Computed values

At the DFT-HSE06 level, α-quartz-type GaAsO4 shows a least vertical distance from the electrons' band to the next, near its edge, in HSE06, up to 5 eV of 1.36 eV.